First-principles data

DFT-r2SCAN run on InGa3O6 [#2] finished: cell volume V (20 atoms) = 227.4 Å³, volume per atom = 11.37 Å³
rev-vdW-DF2 run on Ge2Ga2Se5 [#164] finished: cell volume V (Z = 1) = 198.8 Å³, volume per atom = 22.09 Å³
PET-MAD-S 1.6 (machine-learned potential) run on Li2AgF3 [#71] finished: cell volume V = 130.2 Å³, number of formula units Z = 2
DFT (LDA) run on ScB3N4 [Pm] finished: volume of the conventional unit cell = 63.25 Å³, number of formula units Z = 1